Calculations on hexagonal yttrium zinc carbide (Y2ZnC) in #194 with DFT-r2SCAN yield a states at the Fermi level of 0.20 per eV per atom.

With DFT-r2SCAN, we obtain for Ca3Au8Al3 in C2/m an electrons per atom (filled shells, Au 5d) of 9.7, a band centre from the Fermi level (filled shells, Au 5d) of -4.97 eV, an electrons per atom (filled shells, Al 3p) of 2.6 and a band centre from the Fermi level (filled shells, Al 3p) of -3.55 eV.

Calculations on triclinic lithium sulfide (LiS8) in #2 (under 3 GPa pressure) with HSE06+D3(BJ) yield a density of states within about 0.2 eV of the Fermi level of 0.191 states/eV per atom.

Calculations on the (100) face of orthorhombic tantalum platinum sulfide (Ta2Pt3S8) in #55 (outermost layer S, subsurface Pt, S, S, Ta and S) with DFT-r2SCAN yield a calculated gap at face of 0.72 eV.

With DFT-r2SCAN, we obtain for Sc3O4 in Cmcm a density of 4.26 g/cm³, a cohesive energy of 6.97 eV/atom and a states at Fermi level of 0.199 per eV per atom.

Calculations on monoclinic barium cerium titanium oxide (Ba2CeTiO6) in #12 with DFT-r2SCAN yield an energy of formation of -3.4 eV/atom.

With r2SCAN with HSE06 band edges, we obtain for Nd on Ba's site in BaMgO2 in Cmcm (remark: further charges may be stable; 4f levels left out) a transition level above valence band (+1/0) of 4.24 eV.

With DFT-r2SCAN, we obtain for the (100) face of triclinic Ca2MgAl2Si3O12 in #2 (outermost layer 2 O, subsurface MgAlO2) a filled surface states above valence top of 0.50 eV, an empty surface states below conduction bottom of 0.42 eV and a tensile surface stress averaged over directions of 1.3 N/m.

With r2SCAN+rVV10, we obtain for trigonal potassium magnesium rhodium chloride (KMgRhCl6) in #149 a mean Bader basin volume (K) of 21.7 Å³, a mean Bader basin volume (Mg) of 5.4 Å³, a mean Bader basin volume (Rh) of 13.2 Å³ and a mean Bader basin volume (Cl) of 30.5 Å³.

With r2SCAN with spin–orbit coupling, we obtain for triclinic C12H12O3SeW in #2 a valence spin splitting of 0.00 meV, a valence spin splitting coefficient α of 0.00 eV Å, a conduction spin splitting of 0.00 meV and a conduction spin splitting coefficient α of 0.00 eV Å.

Calculations on orthorhombic intermetallic SrCo2Al5 in #71 with DFT-r2SCAN (remark: metallic, and in good metals electrons carry most of the heat) yield a bulk over shear modulus of 1.25, a longitudinal sound speed of 5.69 km/s, a transverse sound speed of 3.54 km/s, a mean sound speed of 3.90 km/s, a Debye temperature of 448 K and a minimum lattice thermal conductivity of 1.1 W/(m K).

Calculations on a hexagonal CdS(10-10)/tetragonal TlInTe2(110) stack with r2SCAN+rVV10 with HSE06 band edges yield a valence offset (film less substrate) of -1.55 eV and a conduction offset (film less substrate) of -0.268 eV.

With DFT-r2SCAN, we obtain for monoclinic calcium iron silicide (Ca2FeSi2) in #12 a net moment of 0.0 μB/atom.

Calculations on a titanium substitutional on silicon adjacent to a carbon-on-silicon antisite defect (Ti_Si–C_Si) in 4H-SiC with DFT-r2SCAN yield a transition level above valence band (0/-1) of 2.54 eV.

With DFT-r2SCAN, we obtain for monoclinic nickel platinum arsenide (Ni8PtAs2) in #8 a resistivity times mean free path along worst axis of 24.4 ×10⁻¹⁶ Ω m².

Calculations on orthorhombic PtGeAs in #61 with DFT-r2SCAN yield an electron mass (along a) of 0.55 m_e, an electron mass (along b) of 0.87 m_e and an electron mass (along c) of 1.2 m_e.

With DFT-r2SCAN, we obtain for hexagonal niobium molybdenum aluminum carbide (Nb2MoAlC2) in #186 a lattice constant a of 3.085 Å, a lattice constant c of 18.98 Å, a density of 7.065 g/cm³ and a mean distance to the nearest neighbour of 2.269 Å.

With r2SCAN+rVV10, we obtain for cubic SrTiO3(110) covered by tetragonal AgTaF6(110) a work of separation of 1.32 J/m², a shortest distance across of 1.86 Å and an interface dipole of 1.06 eV.

With DFT-r2SCAN, we obtain for trigonal intermetallic ScZr2Ru3 in #164 a calculated band gap of 0.0 eV.

Calculations on C12H8CuN2O4 in Cc with r2SCAN+rVV10 yield a bulk over shear modulus of 2.37, a longitudinal sound speed of 4.63 km/s, a transverse sound speed of 2.40 km/s, a mean sound speed of 2.69 km/s, a Debye temperature of 348 K and a minimum lattice thermal conductivity of 0.99 W/(m K).

Calculations on monoclinic intermetallic Au2ZnBi in #11 with DFT-r2SCAN yield a permittivity at 633 nm (ε1) of -13 and a permittivity at 633 nm (ε2) of 25.

Calculations on the (110) face of tetragonal GeSiS4 in #82 (outermost layer half a plane of Ge, subsurface S, from the bulk band edges) with DFT-HSE06 yield a surface ionization energy of 7.2 eV.

Calculations on trigonal osmium cobalt germanide (Os2Co3Ge) in #164 with WC yield a net moment of 0.3 μB/atom.

Calculations on the 193Ir Mössbauer spectrum of KIrCl4 in C2/c with r2SCAN+rVV10 yield an isomer shift against Ir metal (Ir) of -1.86 mm/s.

Calculations on 3R-NbSe2 in R3m with optB88-vdW yield a lowest optical phonon at the zone centre (negative if imaginary) of 124.4 cm⁻¹.

With r2SCAN with spin–orbit coupling, we obtain for electrons in CuAu2InO6 in C2/c (remark: The undoped crystal's own electrons and holes change the coefficient by 10 μV/K or more up to 10¹⁸ per cm³ at 600 K and up to 10²⁰ at 900 K, and the second set's often at heavier doping and lower temperature too. Those values hang on the gap, and on giving electrons and holes the same relaxation time. r2SCAN usually makes a gap too narrow. HSE06 gives these bands a gap of 1.81 eV) a Seebeck coefficient at 900 K (doping 1e+18 per cm³) of -168 μV/K, a Seebeck coefficient at 900 K (doping 1e+19 per cm³) of -255 μV/K, a Seebeck coefficient at 900 K (doping 1e+20 per cm³) of -346 μV/K and a Seebeck coefficient at 900 K (doping 1e+21 per cm³) of -163 μV/K.

With N12, we obtain for tetragonal gold aluminum iodide (AuAlI4) in #82 (remark: without LO-TO splitting) a top optical phonon of 327 cm-1.

With r2SCAN+rVV10, we obtain for hexagonal SrAs(10-10) covered by cubic TiN(100) a shortest distance across of 2.66 Å and an interface dipole of 0.142 eV.

Calculations on orthorhombic intermetallic La2Ir2Ni in #71 (+1.5% (001) biaxial strain) with PET-OMat-S (machine-learned potential) yield a lowest optical phonon at the zone centre (negative if imaginary) of 60.51 cm⁻¹.

With SOGGA, we obtain for orthorhombic cobalt nickel silicide (CoNiSi2) in #31 (2:2 superlattice) a volume of 11 Å³/atom.

Calculations on palmierite-type Ba3V2O8(01-12) covered by bcc Mo(100) with r2SCAN+rVV10 (remark: this method failed a lab check: work of separation) yield a work of separation of 1.31 J/m².

Calculations on Pd8Cd7AuBi2 in C2 with DFT-HSE06 (remark: doubtful: it includes the strain energy of another functional's geometry) yield an energy of mixing from Pd4Au4Bi and Pd4Cd4Bi in the I4/mmm structure of -16.38 meV/atom.